Within DFT-PBEsol, titanium tungsten carbide (TiWC2) (P63/mmc) is found to have an incompressibility of 338 GPa.

Within r2SCAN+rVV10, filled skutterudite CeRu4Sb12 (remark: in its own antiferromagnetic order) is found to have a net magnetic moment μ of 0.00 μB per atom.

Within DFT-r2SCAN, uranium titanium oxide (UTiO5) (C2/c) is found to have an atomic volume of 13.0 A^3/atom.

Within DFT-HSE06, lithium manganese aluminum fluoride (LiMnAlF6) (P-31c) is found to have a largest absolute integrated magnetization in any Mn atomic sphere of 4.33 Bohr magnetons.

Within DFT-r2SCAN, yttrium magnesium aluminum sulfide (Y3MgAlS7) (P63) is found to have a square root of the per-axis mean-square displacement (MSD) of Y at 0 K of 0.042 angstrom, a square root of the per-axis mean-square displacement (MSD) of Mg at 0 K of 0.055 angstrom, a square root of the per-axis mean-square displacement (MSD) of Al at 0 K of 0.051 angstrom and a square root of the per-axis mean-square displacement (MSD) of S at 0 K of 0.051 angstrom.

C6H9NO6 (Cc) was studied in r2SCAN+rVV10, where its effective mass of holes at 2° to the bc-plane normal equals 16 m0, its mh* (2° from c) equals 33 m0 and its mh* (∥ b) equals 41 m0.

Within DFT-r2SCAN, a (111) slab of strontium calcium fluoride (SrCa3F8) (Pm-3m) (terminated by 4 F over SrCa3, from the bulk band edges) is found to have a surface ionization potential (IP) of 8.46 eV.

Within DFT-r2SCAN, disodium tetrasulfide (I-42d) (at 300 K) is found to have a κph ∥ a of 0.68 W/m-K, a b-axis lattice thermal conductivity of 0.68 W/m-K and a c-axis phonon thermal conductivity kph of 0.52 W/m-K.